compound	space group	system	theory	remark	E − E(P3̄m1 ordering) [meV/atom]
FeMn	No. 187	P6̄m2 chemical order, 64% hetero-pairs	HSE06	doubtful: it includes the strain energy of another functional's geometry	-1792